First-principles data

Task: estimate the r2SCAN result for the (100) surface of CaFe2O4-type BaLa$_2$O$_4$.
Answer: surface formation energy 0.79 J m⁻²

Q: What does MACE-MPA-0 (machine-learned potential) give for the (100) surface of Ir2 Mg2 Si1 (No. 127) (d$_{slab}$ = 12.2 Å)?
A: The surface formation energy is 1.69 J m⁻².

Q: What does r2SCAN give for the (101) surface of BaCuGe (Pnma)?
A: The surface formation energy is 0.53 J m⁻².

Task: estimate the PBEsol result for the (510) surface of Mo1 Ni3 Ti4 (No. 63).
Answer: surface formation energy 2.21 J m⁻²

Q: What does r2SCAN give for the (01-18) surface of Mn3Fe (R-3m)?
A: The surface formation energy is 2.23 J m⁻².

Task: estimate the r2SCAN result for the (221) surface of Ca6 N2 Pb1 Se1 (No. 225).
Answer: surface formation energy 1.08 J m⁻²

Q: What does r2SCAN give for the (112) surface of Cr1 Cu1 Ni6 (No. 123)?
A: The surface formation energy is 2.16 J m⁻².

Q: What does r²SCAN+SOC give for the (10$\bar{1}$0) surface of Pd2 Rh1 Sn3 Y3 (No. 189) (d$_{slab}$ = 13.0 Å) (remark: doubtful: it includes the strain energy of another functional's geometry)?
A: The surface formation energy is 1.36 J m⁻².

Q: What does r2SCAN give for the (001) surface of Ti2NbPd8 (C2/m) (12.0 Å film)?
A: The surface formation energy is 1.90 J m⁻².

Task: estimate the r²SCAN+U result for the (10-1) surface of Ni(NO3)2 (P21/c).
Answer: surface formation energy 0.36 J m⁻²

Q: What does r2SCAN give for the (113) surface of Al4 B14 Ni3 Tc7 V7 (No. 38) (ISPIN = 1)?
A: The surface formation energy is 2.47 J m⁻².

Task: estimate the r2SCAN result for the (110) surface of alpha-Mg$_2$P$_2$O$_7$ (terminated by O over 3 O).
Answer: surface formation energy 0.67 J m⁻²

Task: estimate the r²SCAN+rVV10 result for the (100) surface of rock-salt EuS (terminated by EuS over EuS).
Answer: surface formation energy 0.69 J m⁻²

Q: What does r²SCAN+rVV10 give for the (111) surface of B1 Os3 Pa1 (No. 221)?
A: The surface formation energy is 2.91 J m⁻².

Q: What does r2SCAN give for the (10$\bar{1}$) surface of Ca6 F24 Pt5 Rh1 (No. 2)?
A: The surface formation energy is 0.48 J m⁻².

Task: estimate the r²SCAN+U result for the (001) surface of O8 Sc2 V3 (No. 2) (terminated by Sc over 2 O).
Answer: surface formation energy 1.71 J m⁻²

Task: estimate the r2SCAN result for the (111) surface of B1 Ba1 F5 (No. 31).
Answer: surface formation energy 0.32 J m⁻²

Task: estimate the r2SCAN result for the (001) surface of In1 Pd2 Sr5 (No. 140) (terminated by a half-occupied layer of In over 2 Sr).
Answer: surface formation energy 0.61 J m⁻²

Task: estimate the r2SCAN result for the (10$\bar{1}$1) surface of Hg3 Sr1 (No. 194) (terminated by 2 Hg over Sr).
Answer: surface formation energy 0.51 J m⁻²

Task: estimate the r²SCAN+rVV10 result for the (010) surface of As1 Cs3 Te4 (No. 62).
Answer: surface formation energy 0.24 J m⁻²

Task: estimate the r2SCAN result for the (01$\bar{1}$5) surface of Bi1 Fe2 Gd1 O6 (No. 146).
Answer: surface formation energy 1.05 J m⁻²

Task: estimate the r²SCAN+rVV10 result for the (101) surface of Al3 Ru8 Sn2 Ta3 (No. 123).
Answer: surface formation energy 2.68 J m⁻²

Task: estimate the r2SCAN result for the (1$\bar{1}$0) surface of La4 Mg1 O12 Ti3 (No. 2).
Answer: surface formation energy 1.31 J m⁻²

Q: What does r2SCAN give for the (100) surface of Ag1 Li2 Pb1 (No. 216) (terminated by a half-occupied layer of LiAg over LiPb)?
A: The surface formation energy is 0.78 J m⁻².